DFT results

r2SCAN run on CsNaU₂O₇ [P4/mmm] finished: mean electron effective mass = 24.00 electron masses
r2SCAN run on orthorhombic barium metaniobate [C222₁] finished: mean phonon frequency (Ba) = 87 cm-1, mean phonon frequency (Nb) = 247 cm-1, mean phonon frequency (O) = 419 cm-1
HLE17 run on Al₃NP₂ [Imm2] finished: calculated band gap = 1.3 eV
r2SCAN run on Sc₂HfPd₃Ge₃ [Amm2] finished: absorption of a small sphere in water (400 to 700 nm) = 14 μm²/μm³, absorption of a small sphere in water (700 to 1350 nm) = 6.2 μm²/μm³
r2SCAN+rVV10 run on RbHoO₂(0001)/K₂O(111) finished: work of separation = 0.742 J/m², shortest distance across = 2.59 Å, interface dipole = -1.37 eV
PBE0 run on HfSiO4 [I41/amd], P on Si's site next to a vacancy of Si (remark: P_Si–v_Si(-5) has rearranged away from the named sites; P_Si–v_Si(-5) may not be converged; P_Si–v_Si can rearrange into a lower defect; v_Si(-4) may not be converged; v_Si can rearrange into a lower defect) finished: binding energy (positive if they attract) (P_Si(-1) + v_Si(-4) → P_Si–v_Si(-5)) = -0.68 eV
r2SCAN shifted to the HSE06 gap with spin–orbit coupling run on KBiCd2F8 [Pmmm] finished: refractive index at 589 nm (along a) = 1.66, refractive index at 589 nm (along b) = 1.68, refractive index at 589 nm (along c) = 1.68
r2SCAN+rVV10 run on Mg₃O₂(TeO₃) [P3̄m1] finished: net magnetic moment = 0.0 μB per atom
r2SCAN run on Ca₂MnPt₃Ge₄ [P4̄m2] finished: nearest neighbours (Pt–Ge) = 2.49 Å, nearest neighbours (Mn–Ge) = 2.55 Å, nearest neighbours (Ca–Ge) = 3.23 Å
r2SCAN+rVV10 run on Na₂LiIrBr₆ [R3] finished: nearest neighbours (Ir–Br) = 2.51 Å, nearest neighbours (Li–Br) = 2.65 Å, nearest neighbours (Na–Br) = 2.84 Å
r2SCAN run on KLiCrSe3 [P21/m] finished: net magnetic moment = 0.4 μB per atom
r2SCAN run on TaCrPt₆ [P4/mmm] finished: unscreened plasma energy of free electrons = 3.56 eV, least unscreened plasma energy over polarisations = 3.21 eV, sunlight absorbed by an opaque piece = 39 %, daylight through a 10 nm film = 15 %, width of hyperbolic range = 0.00 eV, mean interband ε2 from 800 to 2500 nm = 41
r2SCAN with spin–orbit coupling run on ZrVPt6 [P4/mmm] finished: spin magnetisation = 0.15 T
HSE06 run on CaPdTeO6 [P-31c] finished: electronic permittivity = 4.30, refractive index = 2.07, birefringence = 0.450, reflectance below the gap = 0.122, electronic polarisability = 14.6 Å³ per formula unit
r2SCAN+rVV10 shifted to the HSE06 gap run on Zn3PI3 [Pm] finished: refractive index at long wavelengths = 2.34, electronic permittivity = 5.48, refractive index at 589 nm = 2.47, birefringence at long wavelengths = 0.025, birefringence at 589 nm = 0.025, Abbe number = 13
r2SCAN run on Pd₄Sb [P1̄] finished: states at the Fermi level per eV per atom of its element (Pd 4d) = 0.36, states at the Fermi level per eV per atom of its element (Sb 5s) = 0.095, states at the Fermi level per eV per atom of its element (Sb 5p) = 0.44
r2SCAN run on Zr₂Sb [P6̄2m] finished: states at the Fermi level per eV per atom of its element (Zr 4d) = 1.34, states at the Fermi level per eV per atom of its element (Sb 5s) = 0.010, states at the Fermi level per eV per atom of its element (Sb 5p) = 0.13
r2SCAN run on SrRuGe₃ [I4mm] finished: colour CIELAB (L*) = 80, colour CIELAB (a*) = 2, colour CIELAB (b*) = 13, colour CIELAB (C*) = 13
r2SCAN+rVV10 run on C₂₀H₁₈N₄NiO₆ [P1̄] finished: bulk modulus = 24 GPa
r2SCAN with HSE06 band edges run on KHfS2F [P21/m], interstitial S, in the growth that favours it most finished: formation energy with Fermi level at valence band top (charge +2) = -0.02 eV, formation energy with Fermi level at valence band top (charge -1) = 3.58 eV
HSE06 run on amorphous Ca₁₀Mg₁₀Si₂₀O₆₀, magnesium-site titanium (remark: this method failed its lab check; a learned potential made the glass; HSE06 spreads holes too much in silica) finished: standard deviation over sites of the transition level above valence band (+2/+1) = 0.11 eV, standard deviation over sites of the transition level above valence band (+1/0) = 0.37 eV, standard deviation over sites of the transition level above valence band (0/-1) = 0.58 eV
PBEsol run on CaPb4Se3S2 [Cm] finished: lowest optical phonon at the zone centre (negative if imaginary) = 41.05 cm⁻¹
PET-OMAD-S (machine-learned potential) run on CdGa₄P₄Se [R3m] finished: lowest optical phonon at the zone centre (negative if imaginary) = 36.62 cm⁻¹, mean lattice thermal conductivity at 300 K = 11.41 W/(m K), lattice thermal conductivity across the c axis at 300 K = 14.70 W/(m K), lattice thermal conductivity along the c axis at 300 K = 4.827 W/(m K), mean lattice thermal conductivity at 300 K with a single isotope of each element = 11.87 W/(m K)
PBEsol run on ZrRu₄Si₃ [P4/mmm] finished: lowest optical phonon at the zone centre (negative if imaginary) = 106.7 cm⁻¹, resistivity from phonons at 300 K (in the basal plane) = 21.33 μΩ cm, resistivity from phonons at 300 K (along c) = 110.7 μΩ cm, electron-phonon coupling constant λ = 0.253, electrons' mean free path at 300 K = 17.87 nm